Computed values

crystal	symmetry	case	method	remark	result
beta-MgAgSb	-	conduction electrons	HSE06 + spin-orbit coupling	-	(S²σ/τ)_max at T = 300 K 0.24 ×10¹⁰ W/(m K² s); (S²σ/τ)_max at T = 600 K 1.8 ×10¹⁰ W/(m K² s); (S²σ/τ)_max at T = 900 K 4.5 ×10¹⁰ W/(m K² s)
AgAlS2	R-3m	electrons	HSE06 + spin-orbit coupling	-	(S²σ/τ)_max at T = 300 K 11 ×10¹⁰ W/(m K² s); (S²σ/τ)_max at T = 600 K 33 ×10¹⁰ W/(m K² s); (S²σ/τ)_max at T = 900 K 62 ×10¹⁰ W/(m K² s)
SrBiO3 (strontium bismuth oxide)	R3, No. 146	conduction electrons	HSE06 + spin-orbit coupling	-	(S²σ/τ)_max at T = 300 K 15 ×10¹⁰ W/(m K² s); (S²σ/τ)_max at T = 600 K 15 ×10¹⁰ W/(m K² s); (S²σ/τ)_max at T = 900 K 12 ×10¹⁰ W/(m K² s)
Ag2GaAlSe4 (silver gallium aluminum selenide)	I-4, No. 82	positive charge carriers (holes)	HSE06 + spin-orbit coupling	-	(S²σ/τ)_max at T = 300 K 13 ×10¹⁰ W/(m K² s); (S²σ/τ)_max at T = 600 K 33 ×10¹⁰ W/(m K² s); (S²σ/τ)_max at T = 900 K 48 ×10¹⁰ W/(m K² s)
Ba3WO6 (barium tungsten oxide)	P-1, No. 2	conduction electrons	HSE06 + spin-orbit coupling	-	(S²σ/τ)_max at T = 300 K 9.3 ×10¹⁰ W/(m K² s); (S²σ/τ)_max at T = 600 K 24 ×10¹⁰ W/(m K² s); (S²σ/τ)_max at T = 900 K 34 ×10¹⁰ W/(m K² s)
BaAlSiH	P3m1	holes	r2SCAN + spin-orbit coupling	The undoped crystal's own electrons and holes change the coefficient by 10 μV/K or more up to 10¹⁹ per cm³ at 900 K, and the second set's often at heavier doping and lower temperature too. Those values hang on the gap, and on giving electrons and holes the same relaxation time. r2SCAN usually makes a gap too narrow. HSE06 gives these bands a gap of 1.18 eV	maximum power factor per unit relaxation time (PF/τ) for Seebeck magnitudes ≥ 100 μV/K at 300 K 8.6 ×10¹⁰ W/(m K² s)
PbBi4Te7 (lead bismuth telluride)	P-3m1, No. 164	conduction electrons	r2SCAN + spin-orbit coupling	The undoped crystal's own electrons and holes change the coefficient by 10 μV/K or more up to 10¹⁹ per cm³ at 300 K, up to 10¹⁹ at 600 K and up to 10²⁰ at 900 K, and the second set's often at heavier doping and lower temperature too. Those values, of which some even have their sign reversed, hang on the gap, and on giving electrons and holes the same relaxation time. r2SCAN usually makes a gap too narrow. HSE06 gives these bands a gap of 0.07 eV	maximum power factor per unit relaxation time (PF/τ) for Seebeck magnitudes ≥ 100 μV/K at 300 K 3.7 ×10¹⁰ W/(m K² s); maximum power factor per unit relaxation time (PF/τ) for Seebeck magnitudes ≥ 100 μV/K at 600 K 6.6 ×10¹⁰ W/(m K² s)
Tl2PbZrSe4	C2/c	electrons	r2SCAN + spin-orbit coupling	The undoped crystal's own electrons and holes change the coefficient by 10 μV/K or more up to 10¹⁸ per cm³ at 900 K, and the second set's often at heavier doping and lower temperature too. Those values hang on the gap, and on giving electrons and holes the same relaxation time. r2SCAN usually makes a gap too narrow. HSE06 gives these bands a gap of 0.82 eV	(S²σ/τ)_max at T = 300 K 2.8 ×10¹⁰ W/(m K² s); (S²σ/τ)_max at T = 600 K 7.3 ×10¹⁰ W/(m K² s); (S²σ/τ)_max at T = 900 K 12 ×10¹⁰ W/(m K² s)
AgCuIn2Te4 (silver copper indium telluride)	I-4, No. 82	positive charge carriers (holes)	HSE06 + spin-orbit coupling	-	maximum power factor per unit relaxation time (PF/τ) for Seebeck magnitudes ≥ 100 μV/K at 900 K 30 ×10¹⁰ W/(m K² s)
Bi2Mo3O12	P21/c	electrons	r2SCAN + spin-orbit coupling	-	(S²σ/τ)_max at T = 300 K 6.1 ×10¹⁰ W/(m K² s); (S²σ/τ)_max at T = 600 K 10 ×10¹⁰ W/(m K² s); (S²σ/τ)_max at T = 900 K 11 ×10¹⁰ W/(m K² s)
Cd2Sn2Sb3As	C2, No. 5	positive charge carriers (holes)	r2SCAN + spin-orbit coupling	The undoped crystal's own electrons and holes change the coefficient by 10 μV/K or more up to 10¹⁹ per cm³ at 300 K, up to 10¹⁹ at 600 K and up to 10²⁰ at 900 K, and the second set's often at heavier doping and lower temperature too. Those values, of which some even have their sign reversed, hang on the gap, and on giving electrons and holes the same relaxation time. r2SCAN usually makes a gap too narrow. HSE06 gives these bands a gap of 0.04 eV	maximum power factor per unit relaxation time (PF/τ) for Seebeck magnitudes ≥ 100 μV/K at 300 K 3.9 ×10¹⁰ W/(m K² s); maximum power factor per unit relaxation time (PF/τ) for Seebeck magnitudes ≥ 100 μV/K at 600 K 15 ×10¹⁰ W/(m K² s); maximum power factor per unit relaxation time (PF/τ) for Seebeck magnitudes ≥ 100 μV/K at 900 K 33 ×10¹⁰ W/(m K² s)
Ni2W(CN)8	I4/mcm	holes	r2SCAN + spin-orbit coupling	The undoped crystal's own electrons and holes change the coefficient by 10 μV/K or more up to 10¹⁸ per cm³ at 900 K, and the second set's often at heavier doping and lower temperature too. Those values hang on the gap, and on giving electrons and holes the same relaxation time. r2SCAN usually makes a gap too narrow	(S²σ/τ)_max at T = 300 K 4.2 ×10¹⁰ W/(m K² s)
Bi2In2Se5 (bismuth indium selenide)	P-3m1, No. 164	positive charge carriers (holes)	HSE06 + spin-orbit coupling	-	(S²σ/τ)_max at T = 300 K 2.6 ×10¹⁰ W/(m K² s); (S²σ/τ)_max at T = 600 K 5.3 ×10¹⁰ W/(m K² s); (S²σ/τ)_max at T = 900 K 5.4 ×10¹⁰ W/(m K² s)
β-Tm2Si2O7	-	positive charge carriers (holes)	r2SCAN + spin-orbit coupling	-	(S²σ/τ)_max at T = 300 K 12 ×10¹⁰ W/(m K² s); (S²σ/τ)_max at T = 600 K 23 ×10¹⁰ W/(m K² s); (S²σ/τ)_max at T = 900 K 25 ×10¹⁰ W/(m K² s)
Nb2PdSe2S4	C2/m, No. 12	conduction electrons	r2SCAN + spin-orbit coupling	The undoped crystal's own electrons and holes change the coefficient by 10 μV/K or more up to 10²¹ per cm³ at 300 K, up to 10²¹ at 600 K and up to 10²¹ at 900 K, and the second set's often at heavier doping and lower temperature too. Those values hang on the overlap, and on giving electrons and holes the same relaxation time. r2SCAN can close a real gap	(S²σ/τ)_max at T = 300 K 0.36 ×10¹⁰ W/(m K² s); (S²σ/τ)_max at T = 600 K 1.5 ×10¹⁰ W/(m K² s); (S²σ/τ)_max at T = 900 K 2.3 ×10¹⁰ W/(m K² s)
Cu2Al2SeS3	C2, No. 5	conduction electrons	HSE06 + spin-orbit coupling	-	maximum power factor per unit relaxation time (PF/τ) for Seebeck magnitudes ≥ 100 μV/K at 300 K 2.4 ×10¹⁰ W/(m K² s); maximum power factor per unit relaxation time (PF/τ) for Seebeck magnitudes ≥ 100 μV/K at 600 K 17 ×10¹⁰ W/(m K² s); maximum power factor per unit relaxation time (PF/τ) for Seebeck magnitudes ≥ 100 μV/K at 900 K 39 ×10¹⁰ W/(m K² s)
Cd2ZnS3 (cadmium zinc sulfide)	Imm2, No. 44	positive charge carriers (holes)	HSE06 + spin-orbit coupling	-	(S²σ/τ)_max at T = 300 K 15 ×10¹⁰ W/(m K² s); (S²σ/τ)_max at T = 600 K 44 ×10¹⁰ W/(m K² s); (S²σ/τ)_max at T = 900 K 76 ×10¹⁰ W/(m K² s)
RhSnS (rhodium tin sulfide)	P2_1/c, No. 14	positive charge carriers (holes)	HSE06 + spin-orbit coupling	-	(S²σ/τ)_max at T = 300 K 11 ×10¹⁰ W/(m K² s); (S²σ/τ)_max at T = 600 K 32 ×10¹⁰ W/(m K² s); (S²σ/τ)_max at T = 900 K 52 ×10¹⁰ W/(m K² s)
thortveitite-type Cd2V2O7	-	positive charge carriers (holes)	r2SCAN + spin-orbit coupling	-	(S²σ/τ)_max at T = 300 K 14 ×10¹⁰ W/(m K² s); (S²σ/τ)_max at T = 600 K 29 ×10¹⁰ W/(m K² s); (S²σ/τ)_max at T = 900 K 33 ×10¹⁰ W/(m K² s)
plumboselite (Pb3O2(SeO3))	-	positive charge carriers (holes)	r2SCAN + spin-orbit coupling	-	(S²σ/τ)_max at T = 300 K 8.9 ×10¹⁰ W/(m K² s); (S²σ/τ)_max at T = 600 K 18 ×10¹⁰ W/(m K² s); (S²σ/τ)_max at T = 900 K 23 ×10¹⁰ W/(m K² s)
ruarsite (RuAsS)	P2_1/c, No. 14	conduction electrons	HSE06 + spin-orbit coupling	-	maximum power factor per unit relaxation time (PF/τ) for Seebeck magnitudes ≥ 100 μV/K at 300 K 6.9 ×10¹⁰ W/(m K² s)
K2AgBi	Cmcm	electrons	HSE06 + spin-orbit coupling	-	maximum power factor per unit relaxation time (PF/τ) for Seebeck magnitudes ≥ 100 μV/K at 300 K 1.7 ×10¹⁰ W/(m K² s); maximum power factor per unit relaxation time (PF/τ) for Seebeck magnitudes ≥ 100 μV/K at 600 K 7.8 ×10¹⁰ W/(m K² s)
Ba2PtO3 (barium platinum oxide)	Immm, No. 71	positive charge carriers (holes)	r2SCAN + spin-orbit coupling	The undoped crystal's own electrons and holes change the coefficient by 10 μV/K or more up to 10¹⁸ per cm³ at 300 K, up to 10²⁰ at 600 K and up to 10²⁰ at 900 K, and the second set's often at heavier doping and lower temperature too. Those values, of which some even have their sign reversed, hang on the gap, and on giving electrons and holes the same relaxation time. r2SCAN usually makes a gap too narrow. HSE06 gives these bands a gap of 1.71 eV	(S²σ/τ)_max at T = 300 K 12 ×10¹⁰ W/(m K² s); (S²σ/τ)_max at T = 600 K 29 ×10¹⁰ W/(m K² s); (S²σ/τ)_max at T = 900 K 40 ×10¹⁰ W/(m K² s)
Sm(OH)2Cl	Pnma, No. 62	positive charge carriers (holes)	r2SCAN + spin-orbit coupling	-	(S²σ/τ)_max at T = 300 K 7.2 ×10¹⁰ W/(m K² s); (S²σ/τ)_max at T = 600 K 20 ×10¹⁰ W/(m K² s); (S²σ/τ)_max at T = 900 K 30 ×10¹⁰ W/(m K² s)
Pb9TiO11 (lead titanium oxide)	P4, No. 75	conduction electrons	r2SCAN + spin-orbit coupling	-	maximum power factor per unit relaxation time (PF/τ) for Seebeck magnitudes ≥ 100 μV/K at 300 K 4.6 ×10¹⁰ W/(m K² s)
CdZnTe2	I-42d	electrons	r2SCAN + spin-orbit coupling	-	maximum power factor per unit relaxation time (PF/τ) for Seebeck magnitudes ≥ 100 μV/K at 900 K 6.2 ×10¹⁰ W/(m K² s)
ZnInAlO4 (zinc indium aluminum oxide)	Cmcm, No. 63	positive charge carriers (holes)	HSE06 + spin-orbit coupling	-	(S²σ/τ)_max at T = 300 K 11 ×10¹⁰ W/(m K² s); (S²σ/τ)_max at T = 600 K 31 ×10¹⁰ W/(m K² s); (S²σ/τ)_max at T = 900 K 48 ×10¹⁰ W/(m K² s)
ZnBeSe2 (zinc beryllium selenide)	Pna2_1, No. 33	positive charge carriers (holes)	HSE06 + spin-orbit coupling	-	(S²σ/τ)_max at T = 300 K 5.3 ×10¹⁰ W/(m K² s); (S²σ/τ)_max at T = 600 K 16 ×10¹⁰ W/(m K² s); (S²σ/τ)_max at T = 900 K 30 ×10¹⁰ W/(m K² s)
Bi2(SeO3)3	P2_1/c, No. 14	positive charge carriers (holes)	HSE	The holes are so heavy that they may hop rather than move in bands, which the calculation assumes	(S²σ/τ)_max at T = 300 K 4.1 ×10¹⁰ W/(m K² s); (S²σ/τ)_max at T = 600 K 4.5 ×10¹⁰ W/(m K² s)
Ag2SiTe2Se	Cmc21	holes	r2SCAN + spin-orbit coupling	The undoped crystal's own electrons and holes change the coefficient by 10 μV/K or more up to 10¹⁸ per cm³ at 600 K and up to 10¹⁹ at 900 K, and the second set's often at heavier doping and lower temperature too. Those values hang on the gap, and on giving electrons and holes the same relaxation time. r2SCAN usually makes a gap too narrow. HSE06 gives these bands a gap of 1.03 eV	maximum power factor per unit relaxation time (PF/τ) for Seebeck magnitudes ≥ 100 μV/K at 600 K 17 ×10¹⁰ W/(m K² s)
BaMg2Se3 (barium magnesium selenide)	Immm, No. 71	conduction electrons	r2SCAN + spin-orbit coupling	-	maximum power factor per unit relaxation time (PF/τ) for Seebeck magnitudes ≥ 100 μV/K at 900 K 14 ×10¹⁰ W/(m K² s)
CsNa3Li12Ge4O16	I4/m, No. 87	positive charge carriers (holes)	r2SCAN + spin-orbit coupling	-	(S²σ/τ)_max at T = 300 K 7.7 ×10¹⁰ W/(m K² s); (S²σ/τ)_max at T = 600 K 10 ×10¹⁰ W/(m K² s); (S²σ/τ)_max at T = 900 K 11 ×10¹⁰ W/(m K² s)